- Mn2Rh3Ir3 (Pmmm): r²SCAN Fermi-level density of states g(E_F) in the presence of SOC 0.91 per eV per atom, cohesive energy per atom with spin-orbit coupling (SOC) 5.41 eV atom⁻¹
- Mn2Pd3Pt4 (C2/m): r²SCAN Fermi-level density of states g(E_F) in the presence of SOC 0.72 per eV per atom